r²SCAN predicts that the Mo-Mn-Co compound MoMnCo (space group Imma) has a 4d orbital population per Mo atom (occupied states) of 5.3, a centre of gravity of the occupied Mo 4d states with respect to the Fermi energy of -2.49 eV, a 3d orbital population per Mn atom (occupied states) of 5.7, a centre of gravity of the occupied Mn 3d states with respect to the Fermi energy of -3.02 eV, a 3d orbital population per Co atom (occupied states) of 7.8 and a centre of gravity of the occupied Co 3d states with respect to the Fermi energy of -2.27 eV.
r²SCAN gives the Mg-Ni-Al compound MgNiAl (space group Imma) a 3d orbital population per Ni atom (occupied states) of 9.0, a centre of gravity of the occupied Ni 3d states with respect to the Fermi energy of -1.93 eV, a 3p orbital population per Al atom (occupied states) of 2.9 and a centre of gravity of the occupied Al 3p states with respect to the Fermi energy of -3.54 eV.
r²SCAN predicts that Ac2F4Se (space group R-3m) has a 6d orbital population per Ac atom (occupied states) of 1.1, a centroid of the occupied Ac 6d PDOS (E_VBM = 0) of -3.93 eV, a 5f orbital population per Ac atom (occupied states) of 0.4, a centroid of the occupied Ac 5f PDOS (E_VBM = 0) of -3.76 eV, a 4p orbital population per Se atom (occupied states) of 4.6 and a centroid of the occupied Se 4p PDOS (E_VBM = 0) of -0.78 eV.
r²SCAN gives TlLuS2 (thallium lutetium sulfide) (space group R-3m) a 3p orbital population per S atom (occupied states) of 4.7 and a centroid of the occupied S 3p PDOS (E_VBM = 0) of -2.70 eV.
r²SCAN predicts that YZr2Pd9 (space group P4/mmm) has a 4d orbital population per Y atom (occupied states) of 2.0, a centre of gravity of the occupied Y 4d states with respect to the Fermi energy of -3.02 eV, a 4d orbital population per Zr atom (occupied states) of 2.8, a centre of gravity of the occupied Zr 4d states with respect to the Fermi energy of -3.29 eV, a 4d orbital population per Pd atom (occupied states) of 9.3 and a centre of gravity of the occupied Pd 4d states with respect to the Fermi energy of -3.21 eV.
r2SCAN+rVV10 predicts that C15H14BrNO (space group P-1) has a 2p orbital population per C atom (occupied states) of 2.8, a centroid of the occupied C 2p PDOS (E_VBM = 0) of -4.91 eV, a 1s orbital population per H atom (occupied states) of 0.7, a centroid of the occupied H 1s PDOS (E_VBM = 0) of -5.62 eV, a 2p orbital population per O atom (occupied states) of 4.4 and a centroid of the occupied O 2p PDOS (E_VBM = 0) of -4.60 eV.
r²SCAN gives Y2RhIrIn4 (space group Amm2) a 5s orbital population per In atom (occupied states) of 1.1, a centre of gravity of the occupied In 5s states with respect to the Fermi energy of -6.15 eV, a 5p orbital population per In atom (occupied states) of 2.2 and a centre of gravity of the occupied In 5p states with respect to the Fermi energy of -3.02 eV.
r2SCAN+U+rVV10 predicts that Fe2SnBr8 (iron tin bromide) (space group C2/m) has a 3d orbital population per Fe atom (occupied states) of 6.0, a centroid of the occupied Fe 3d PDOS (E_VBM = 0) of -5.99 eV, a 5s orbital population per Sn atom (occupied states) of 1.9, a centroid of the occupied Sn 5s PDOS (E_VBM = 0) of -4.99 eV, a 5p orbital population per Sn atom (occupied states) of 1.5 and a 4p orbital population per Br atom (occupied states) of 5.4.
r²SCAN predicts that YNiSb (yttrium nickel antimonide) (space group P63/mmc) has a 4d orbital population per Y atom (occupied states) of 2.1, a centre of gravity of the occupied Y 4d states with respect to the Fermi energy of -2.68 eV, a 3d orbital population per Ni atom (occupied states) of 9.0, a centre of gravity of the occupied Ni 3d states with respect to the Fermi energy of -1.71 eV, a 5s orbital population per Sb atom (occupied states) of 1.5 and a centre of gravity of the occupied Sb 5s states with respect to the Fermi energy of -10.30 eV.
r²SCAN predicts that Pd8Zn2In (space group Immm) has a 5p orbital population per In atom (occupied states) of 1.9 and a centre of gravity of the occupied In 5p states with respect to the Fermi energy of -3.64 eV.
r²SCAN gives La3YCu4 (space group P4/mmm) a 5d orbital population per La atom (occupied states) of 2.4, a centre of gravity of the occupied La 5d states with respect to the Fermi energy of -1.88 eV, a 4f orbital population per La atom (occupied states) of 0.2, a centre of gravity of the occupied La 4f states with respect to the Fermi energy of -1.42 eV, a 4d orbital population per Y atom (occupied states) of 2.2 and a centre of gravity of the occupied Y 4d states with respect to the Fermi energy of -1.98 eV.
r2SCAN+rVV10 predicts that C28H28CdCl2N8 (space group P-1) has a 4d orbital population per Cd atom (occupied states) of 10, a centroid of the occupied Cd 4d PDOS (E_VBM = 0) of -5.95 eV, a 2p orbital population per C atom (occupied states) of 2.8, a centroid of the occupied C 2p PDOS (E_VBM = 0) of -4.67 eV, a 2p orbital population per N atom (occupied states) of 3.4 and a centroid of the occupied N 2p PDOS (E_VBM = 0) of -4.48 eV.
r²SCAN gives the V-Cr-Ga compound VCrGa (space group C2/m) a 4p orbital population per Ga atom (occupied states) of 2.5 and a centre of gravity of the occupied Ga 4p states with respect to the Fermi energy of -3.47 eV.
r2SCAN+rVV10 predicts that La3GaSe6 (space group Cmc21) has a 5d orbital population per La atom (occupied states) of 1.7, a 4f orbital population per La atom (occupied states) of 0.2, a centroid of the occupied La 4f PDOS (E_VBM = 0) of -1.06 eV, a 4s orbital population per Ga atom (occupied states) of 1.0, a centroid of the occupied Ga 4s PDOS (E_VBM = 0) of -6.91 eV and a 4p orbital population per Ga atom (occupied states) of 1.7.
r²SCAN gives the Pd-Pt-Sn compound PdPt14Sn (space group Amm2) a 4d orbital population per Pd atom (occupied states) of 9.3, a centre of gravity of the occupied Pd 4d states with respect to the Fermi energy of -2.95 eV, a 5d orbital population per Pt atom (occupied states) of 9.0, a centre of gravity of the occupied Pt 5d states with respect to the Fermi energy of -3.30 eV, a 5s orbital population per Sn atom (occupied states) of 1.3 and a centre of gravity of the occupied Sn 5s states with respect to the Fermi energy of -8.74 eV.
r2SCAN+rVV10 gives Ge5Te6 (space group R-3m) a 4s orbital population per Ge atom (occupied states) of 1.8, a centre of gravity of the occupied Ge 4s states with respect to the Fermi energy of -7.59 eV, a 4p orbital population per Ge atom (occupied states) of 2.3, a 5s orbital population per Te atom (occupied states) of 1.8, a centre of gravity of the occupied Te 5s states with respect to the Fermi energy of -11.24 eV and a 5p orbital population per Te atom (occupied states) of 4.1.